Calculated properties

| Formula | Symmetry | System | Theory | Remark | Result | expt. |
|---|---|---|---|---|---|---|
| NbTi$_{2}$Zr$_{3}$N$_{6}$ | P3m1, No. 156 | - | LDA | doubtful: it includes the strain energy of another functional's geometry | formation energy -2.26 eV per atom | - |
| Na3PuTi2S6 | C2/m | - | r2SCAN | - | sizes of spin moments (with spin-orbit coupling, Pu) 4.36 μB; sizes of spin moments (with spin-orbit coupling, Ti) 0.87 μB; net spin moment (with spin-orbit coupling) 6.83 μB per formula unit | - |
| ZnLiCsPo$_{2}$ | I$\bar{4}$m2, No. 119 | - | r²SCAN+rVV10 shifted to the HSE06 gap | - | refractive index at 589 nm (across c) 3.01; refractive index at 589 nm (along c) 2.91 | - |
| InAs(100) (F$\bar{4}$3m) covered by YCuO$_{2}$(11$\bar{2}$2) (P6$_{3}$/mmc) | - | - | r²SCAN+rVV10 with HSE06 band edges | - | valence offset (film less substrate) -1.73 eV; conduction offset (film less substrate) 1.91 eV | - |
| La2C2N4ClF | Pm | - | HSE06 | - | volume 15.3 Å³ per atom | - |
| MgPb2SSe2 | P3m1 | - | r2SCAN | - | formation energy -0.91 eV per atom | - |
| In4Ga4Se7Te | P1 | Cd substituting for In (site 1 of 4), 1 in 8 | PBEsol+D3(BJ) | doubtful: it includes the strain energy of another functional's geometry | substitution energy 0.68 eV | - |
| Y2NiTiO6 | P21/c | - | r²SCAN+U | - | mean electron effective mass 4.00 electron masses | - |
| TiMn$_{2}$CoO$_{6}$ | R3, No. 146 | - | PBEsol | - | net magnetic moment 0.42 μB per atom | - |
| Ta2NbMo2 | C2/m | - | r2SCAN | - | plasma frequency 5.67 eV; rms Fermi velocity 5.32 ×10⁵ m/s; resistivity times mean free path 8.88 ×10⁻¹⁶ Ω m²; lowest plasma frequency 5.52 eV; highest plasma frequency 5.93 eV; resistivity times mean free path along best axis 8.34 ×10⁻¹⁶ Ω m² | - |
| AlYS$_{3}$ | Ama2, No. 40 | - | r²SCAN+rVV10 | - | energy above hull 65 meV/atom; cohesive energy 5.26 eV/atom; density 2.78 g/cm³ | - |
| Sc3As2S | Immm | - | r2SCAN | - | shear modulus 67 GPa; Young's modulus 162 GPa | - |
| Cu$_{3}$Ni$_{2}$ | P$\bar{3}$m1, No. 164 | - | r2SCAN | the magnetic order is undecided | largest atomic moment 0.39 μB; magnetisation 0.00 T; size of the spin polarisation at Fermi level 0.00 %; lead of parallel spins over the best other order -2 meV per magnetic atom | - |
| ZrCaO$_{3}$ | R$\bar{3}$, No. 148 | (0001) slab, outermost layer Ca, subsurface 3 O, from the bulk band edges | r2SCAN | - | surface ionization energy 4.45 eV | - |
| LiYbC$_{2}$N$_{4}$ | Pbcn, No. 60 | - | r2SCAN | - | volume 12.6 Å³ per atom | - |
| Sr$_{3}$Na$_{3}$Sb$_{2}$As | P$\bar{6}$2m, No. 189 | - | r²SCAN+rVV10 | - | field gradient Vzz (Na) 0.40 ×10²¹ V/m²; field gradient's asymmetry (Na) 0.94; quadrupole coupling size (Na) 1.01 MHz; highest NQR line (Na) 0.574 MHz; field gradient Vzz (Sr) 4.13 ×10²¹ V/m²; field gradient's asymmetry (Sr) 0.15 | - |
| SnZr$_{3}$O$_{8}$ | P$\bar{4}$3m, No. 215 | (111) slab, outermost layer 3 O, subsurface O, from the bulk band edges | HSE06 | - | surface ionization energy 7.97 eV | - |
| Hf$_{5}$C$_{4}$O | R$\bar{3}$m, No. 166 | - | SevenNet-0 (machine-learned potential) | - | formation energy -1.34 eV per atom | - |
| VNiRb$_{2}$S$_{4}$ | Fddd, No. 70 | - | r²SCAN+rVV10 | - | electrons per atom (filled shells, S 3p) 4.8; band centre from the valence band top (filled shells, S 3p) -3.21 eV | - |
| Pt$_{3}$Ni$_{3}$Mo$_{2}$ | R$\bar{3}$m, No. 166 | 1/1 superlattice | SCAN+rVV10 | doubtful | net magnetic moment 0.49 μB per atom | - |
| Ga$_{2}$MgS$_{4}$ | R$\bar{3}$m, No. 166 | - | r²SCAN+rVV10 | - | mean Bader charge (Mg) 1.70 e; mean Bader charge (Ga) 1.31 e; mean Bader charge (S) -1.08 e | - |
| ScOCl | Pmmn, No. 59 | - | r²SCAN+rVV10 | - | isochoric specific heat at 298 K 0.636 J/(g K) | - |
| CuPtW | P4/nmm, No. 129 | (100) slab, 5.5 Å thick film | r2SCAN | - | mean distance to the nearest neighbour 2.523 Å; distance between the film's outermost nuclei 3.981 Å; shortest distance between two atoms 2.442 Å | - |
| TaNb6Ni6 | R-3m | - | r2SCAN | - | computed band gap with spin-orbit coupling 0.00 eV | - |
| Mo$_{2}$TiSe$_{4}$S$_{2}$ | P3m1, No. 156 | (0001) slab, outermost layer Se, subsurface Mo, Se and S | r²SCAN+rVV10 | - | mean surface energy 0.20 J/m²; cleavage energy 25.0 meV/Å²; mean tensile surface stress averaged over directions 0.1 N/m | - |
| zinc-blende CdSe | F-43m | - | r²SCAN+rVV10 | - | shear modulus 14 GPa; Young's modulus 40 GPa | CdSe (F-43m): Young's modulus = 53 GPa (film, on GaSb (211)B substrate, nanoindentation); CdSe (P63mc): shear modulus = 15.3 GPa |
| B$_{6}$P$_{2}$AsSb$_{3}$ | P3m1, No. 156 | - | r2SCAN | - | mean electron effective mass 0.39 electron masses | - |
| Sc2FeNiGa4 | Amm2 | - | r2SCAN | metallic, and in good metals electrons carry most of the heat | bulk over shear modulus 1.93; longitudinal sound speed 5.41 km/s; transverse sound speed 2.99 km/s; mean sound speed 3.34 km/s; Debye temperature 397 K; minimum lattice thermal conductivity 1.0 W/(m K) | - |
| Sc3IrGa3Sn2 | P-62m | - | r2SCAN | - | interband ε2 (0.5 eV) 14; interband ε2 (0.75 eV) 8.4; interband ε2 (1 eV) 12; interband ε2 (1.25 eV) 19; interband ε2 (1.5 eV) 19; interband ε2 (2 eV) 23 | - |
| AuSiAs | C2, No. 5 | - | r2SCAN | - | highest phonon frequency 437 cm-1; highest longitudinal phonon frequency at gamma 434 cm-1; mean phonon frequency 211 cm-1; Debye temperature of the mean phonon frequency 405 K; widest phonon gap 87 cm-1; zero point energy 39.3 meV/atom | - |
| B$_{13}$C$_{2}$(01$\bar{1}$2) (R$\bar{3}$m)/CrN(100) (Fm$\bar{3}$m) | - | - | r²SCAN+rVV10 | this method failed a lab check: work of separation | work of separation 2.54 J/m² | - |
| ZrRh5 | Cmmm | - | r2SCAN | - | bulk modulus 241 GPa | - |